| crystal | symmetry | theory | result |
|---|---|---|---|
| Zn4Au3Ag4 | Imm2 | r²SCAN | distance to the convex hull 41 meV/atom; cohesive energy Ec 2.62 eV/atom; total density of states (TDOS) at EF 0.24 per eV per atom; unenhanced Sommerfeld coefficient γ 6.4 mJ/(mol K²); mass density 11.87 g cm⁻³; formation energy per atom including spin-orbit coupling -0.115 eV/atom |
| MnTi4Hf | C2/m | r²SCAN | distance to the convex hull 40 meV/atom; cohesive energy Ec 4.73 eV/atom; total density of states (TDOS) at EF 0.71 per eV per atom; unenhanced Sommerfeld coefficient γ 10.02 mJ/(mol K²); mass density 7.08 g cm⁻³; formation energy per atom including spin-orbit coupling -0.016 eV/atom |
| CrMo8W2 | C2/m | r²SCAN | distance to the convex hull 56 meV/atom; cohesive energy Ec 5.81 eV/atom; total density of states (TDOS) at EF 0.52 per eV per atom; unenhanced Sommerfeld coefficient γ 13.4 mJ/(mol K²); mass density 11.65 g cm⁻³; formation energy per atom including spin-orbit coupling 0.057 eV/atom |
| PdGeIrO6 | P-31c | r²SCAN | distance to the convex hull 114 meV/atom; cohesive energy Ec 4.54 eV/atom; total density of states (TDOS) at EF 0.29 per eV per atom; unenhanced Sommerfeld coefficient γ 6.12 mJ/(mol K²); mass density 8.33 g cm⁻³; formation energy per atom including spin-orbit coupling -0.984 eV/atom |
| Ti6RuAl | C2/m | r²SCAN | distance to the convex hull 70 meV/atom; cohesive energy Ec 5.04 eV/atom; total density of states (TDOS) at EF 0.92 per eV per atom; unenhanced Sommerfeld coefficient γ 17.44 mJ/(mol K²); mass density 5.32 g cm⁻³ |
| LaGa2Al3 | C2/m | r²SCAN | distance to the convex hull 78 meV/atom; cohesive energy Ec 3.78 eV/atom; total density of states (TDOS) at EF 0.37 per eV per atom; unenhanced Sommerfeld coefficient γ 5.16 mJ/(mol K²); mass density 4.96 g cm⁻³ |
| AgPt6Hf | P4/mmm | r²SCAN | distance to the convex hull 16 meV/atom; cohesive energy Ec 6.02 eV/atom; total density of states (TDOS) at EF 0.88 per eV per atom; unenhanced Sommerfeld coefficient γ 16.56 mJ/(mol K²); mass density 19.07 g cm⁻³; formation energy per atom including spin-orbit coupling -0.575 eV/atom |
| V8Nb3Ti | P3m1 | r²SCAN | distance to the convex hull 21 meV/atom; cohesive energy Ec 5.14 eV/atom; total density of states (TDOS) at EF 1.22 per eV per atom; unenhanced Sommerfeld coefficient γ 34.4 mJ/(mol K²); mass density 6.79 g cm⁻³ |